{"compound": "SbO₅As", "space_group": "P2₁2₁2₁, orthorhombic", "system": "(001) slab, outermost layer 2 O, subsurface Sb, from the bulk band edges", "method": "r2SCAN meta-GGA", "surface electron affinity (EA) [eV]": 6.97}